r2SCAN gives Rb4Au4Se2TeS (space group Imm2) an average electronic part of the relative permittivity of 4.429 and a n_avg (long-wavelength limit, mean over directions) of 2.105.